Calculated properties

r2SCAN run on VSn3Mg7LiO16 (P2, no. 3), (001) face, on: anion finished: E_ads(H) on an anion = -1.26 eV